{"compound": "cubic perovskite calcium zirconium oxide", "method": "PBE+D3", "unit cell volume (Z = 1) [Å³]": 69.60}
{"compound": "AgCu₄", "space_group": "C2/m", "method": "DFT-HSE06", "volume of the conventional unit cell [Å³]": 132.2, "number of atoms in the cell": 10}
{"compound": "CdGePAs", "space_group": "I2₁2₁2₁", "method": "DFT-r2SCAN", "cell volume V [Å³]": 380.9, "number of formula units Z": 4}
{"compound": "brucite magnesium dihydroxide", "space_group": "P3̄m1", "method": "DFT-r2SCAN", "unit cell volume [Å³]": 40.05, "number of formula units Z": 1}
{"compound": "Pt₅Ge", "space_group": "C2/m", "method": "MACE-MPA-0 (machine-learned potential)", "unit cell volume (12 atoms) [Å³]": 188.0}
{"compound": "HgCs₂Se", "space_group": "Fm3̄m", "method": "DFT-r2SCAN", "cell volume [Å³]": 644.4, "number of formula units Z": 4}
{"compound": "Pr₄O₅Se", "space_group": "Pm", "method": "DFT-r2SCAN", "unit cell volume (Z = 1) [Å³]": 183.8}
{"compound": "CdSnSeTe", "space_group": "R3m", "method": "PET-MAD-S 1.6 (machine-learned potential)", "conventional cell volume (hexagonal axes) [Å³]": 334.0, "number of formula units Z": 3}
{"compound": "TiTaHfO₆", "space_group": "Imm2", "method": "DFT-r2SCAN", "unit cell volume (18 atoms) [Å³]": 182.7}
{"compound": "Na₄C₄P₃N", "space_group": "Fmm2", "method": "DFT-PBEsol", "cell volume V (48 atoms) [Å³]": 980.8}
{"compound": "KLiNiF6", "space_group": "F-43m", "method": "r2SCAN+U", "cell volume V (36 atoms) [Å³]": 456.8}
{"compound": "SnGeSi6", "space_group": "Cm", "method": "DFT-HSE06", "cell volume V [Å³]": 352.4, "number of formula units Z": 2}
{"compound": "3R-indium monoselenide", "method": "DFT-PBEsol", "unit cell volume (hexagonal axes) [Å³]": 352.0, "number of formula units Z": 6, "volume per atom [Å³]": 29.33}
{"compound": "PdCr", "space_group": "Cmcm", "method": "DFT-r2SCAN", "unit cell volume (8 atoms) [Å³]": 118.6, "volume per atom [Å³]": 14.83}
{"compound": "lithium stannate (Li₂SnO₃)", "space_group": "C2/m", "method": "r2SCAN+rVV10", "unit cell volume (Z = 4) [Å³]": 235.4}
{"compound": "Ta5NbCN2", "space_group": "Cm", "method": "DFT-r2SCAN", "unit-cell volume (Z = 2) [Å³]": 242.5}